Formula, Symmetry, Functional, Result
Y2CoZnC, P4/mmm, r2SCAN meta-GGA, interband ε2 at 0.5 eV 58; interband ε2 at 0.75 eV 30; interband ε2 at 1 eV 20; interband ε2 at 1.25 eV 17; interband ε2 at 1.5 eV 17; interband ε2 at 2 eV 16
LaIrZn2Al, Imm2, r2SCAN meta-GGA, interband ε2 at 3 eV 11; interband ε2 at 5 eV 6.2
YZrIr, P-62m, r2SCAN meta-GGA, interband ε2 at 0.5 eV 62; interband ε2 at 0.75 eV 28; interband ε2 at 1 eV 22; interband ε2 at 1.25 eV 22; interband ε2 at 1.5 eV 21; interband ε2 at 2 eV 15
Zr4N3S, P6_3/mmc, r2SCAN meta-GGA, interband ε2 at 3 eV 3.7; interband ε2 at 5 eV 5.3
CaAu4Cd2, I4/mmm, r2SCAN meta-GGA, interband ε2 at 0.5 eV 37; interband ε2 at 0.75 eV 34; interband ε2 at 1 eV 32; interband ε2 at 1.25 eV 31; interband ε2 at 1.5 eV 28; interband ε2 at 2 eV 23
Y5Ge2Sb2, Cmce, r2SCAN+rVV10, interband ε2 at 3 eV 10; interband ε2 at 5 eV 9.3
ScZrGe4, Amm2, r2SCAN meta-GGA, interband ε2 at 0.5 eV 58; interband ε2 at 0.75 eV 31; interband ε2 at 1 eV 35; interband ε2 at 1.25 eV 37; interband ε2 at 1.5 eV 33; interband ε2 at 2 eV 23
Sr2Ni4SnAs3, P-4m2, r2SCAN meta-GGA, interband ε2 at 0.5 eV 65; interband ε2 at 0.75 eV 31; interband ε2 at 1 eV 24; interband ε2 at 1.25 eV 18; interband ε2 at 1.5 eV 13; interband ε2 at 2 eV 9.2